| compound | symmetry | method | result |
|---|---|---|---|
| Mn4CuAlC2 | P-6m2 | r2SCAN meta-GGA | quadrupole coupling size (Al) 9.06 MHz; highest NQR line (Al) 2.72 MHz; field gradient Vzz (C) 0.36 ×10²¹ V/m²; field gradient's asymmetry (C) 0.00 |
| ScAg3Zn2 | P63/mmc | r2SCAN meta-GGA | quadrupole coupling size (Zn) 11.3 MHz; highest NQR line (Zn) 3.39 MHz |
| Sc3Hf2Sb3 | P63/mcm | r2SCAN meta-GGA | quadrupole coupling size (Hf) 422 MHz; highest NQR line (Hf) 90.5 MHz; field gradient Vzz (Sb) 5.18 ×10²¹ V/m²; field gradient's asymmetry (Sb) 0.10; quadrupole coupling size (Sb) 68.0 MHz; highest NQR line (Sb) 20.4 MHz |
| BaZrWN4 | P21/m | r2SCAN meta-GGA | quadrupole coupling size (Zr) 39.7 MHz; highest NQR line (Zr) 11.8 MHz; field gradient Vzz (W) -32.8 ×10²¹ V/m²; field gradient's asymmetry (W) 0.25 |
| LaNi2GeN | Cmcm | r2SCAN meta-GGA | quadrupole coupling size (Ni) 8.27 MHz; highest NQR line (Ni) 4.15 MHz; field gradient Vzz (Ge) 2.23 ×10²¹ V/m²; field gradient's asymmetry (Ge) 0.86; quadrupole coupling size (Ge) 10.6 MHz; highest NQR line (Ge) 1.65 MHz |
| Sc2RuZn4 | P4/nmm | r2SCAN meta-GGA | quadrupole coupling size (Zn) 12.7 MHz; highest NQR line (Zn) 3.53 MHz |
| K2Pt(CN)4Cl2 | P21/c | r2SCAN meta-GGA | quadrupole coupling size (Cl) 63.4 MHz; highest NQR line (Cl) 31.7 MHz |
| stannite Cu2ZnSiTe4 | - | r2SCAN+rVV10 | quadrupole coupling size (Zn) 3.90 MHz; highest NQR line (Zn) 1.17 MHz; field gradient Vzz (Si) 0.132 ×10²¹ V/m²; field gradient's asymmetry (Si) 0.00; field gradient Vzz (Te) 40.3 ×10²¹ V/m²; field gradient's asymmetry (Te) 0.45 |
| TaPd2Pt4 | C2/m | r2SCAN meta-GGA | quadrupole coupling size (Pd) 58.7 MHz; highest NQR line (Pd) 15.7 MHz |
| BaCa2YPt | P4/mmm | r2SCAN meta-GGA | quadrupole coupling size (Ca) 5.77 MHz; highest NQR line (Ca) 1.24 MHz; field gradient Vzz (Y) -10.1 ×10²¹ V/m²; field gradient's asymmetry (Y) 0.00 |
| LaSc2Pd3 | P4/mmm | r2SCAN meta-GGA | quadrupole coupling size (Sc) 8.53 MHz; highest NQR line (Sc) 1.83 MHz |
| ZrCu2Zn9 | P6/mmm | r2SCAN meta-GGA | quadrupole coupling size (Cu) 6.96 MHz; highest NQR line (Cu) 3.48 MHz |